Calculations on SnGeTeSe in Pmn2_1, no. 31 with r²SCAN+rVV10 yield a cell volume V of 223.1 Å³, a number of formula units Z of 2 and a volume per atom of 27.89 Å³.

Calculations on Hg3Cd4S6Se in R3m, no. 160 with PET-MAD-S 1.6+D3(BJ) (machine-learned potential) yield a unit-cell volume (hexagonal axes) of 1082 Å³ and a number of formula units Z of 3.

With r²SCAN, we obtain for Cd5S2Se2Te in Imm2, no. 44 a volume of the unit cell (20 atoms) of 571.5 Å³ and a volume per atom of 28.58 Å³.

Calculations on Sr3Ba2O5 in Immm, no. 71 with r²SCAN yield a cell volume V of 375.8 Å³ and a number of formula units Z of 2.

Calculations on CoV2F9 in P-3m1 with r²SCAN yield a unit cell volume (Z = 1) of 170.2 Å³.

Calculations on LaMn2SbBi in P3m1, no. 156 with MACE-MPA-0 (machine-learned potential) yield a unit cell volume of 136.1 Å³ and a number of atoms in the cell of 5.

Calculations on SnZnMn in P4/nmm, no. 129 with r²SCAN yield a unit-cell volume (6 atoms) of 110.0 Å³ and a volume per atom of 18.34 Å³.

Calculations on B2 IrYb with r²SCAN yield a volume of the conventional unit cell (2 atoms) of 37.82 Å³ and a volume per atom of 18.91 Å³.